PET-OMAD-S (machine-learned potential) predicts that GaSiP (R3m) has a S at 298.15 K of 73.47 J/(mol K).

PBEsol+DMFT gives the (110) surface of TaRhAl2 (P4/mmm) (4.1 Å film) an electronic specific heat coefficient of 3.368 mJ/(mol K²).